Calculated properties

Compound, Space group, Functional, "Formation energy of a 5 nm particle, from slabs that a learned potential relaxed and DFT didn't [eV per atom]"
monoclinic Cr₃Te₄, -, "r²SCAN, with faces that a learned potential relaxed and DFT didn't", -0.346
orthorhombic La₂Co₂Ag, Cmmm, "r²SCAN, with faces that a learned potential relaxed and DFT didn't", 0.123
Ti3NbN5, Cmcm, "PBEsol, with faces that a learned potential relaxed and DFT didn't", -1.368
hexagonal ZrO, -, "r²SCAN, with faces that a learned potential relaxed and DFT didn't", -2.715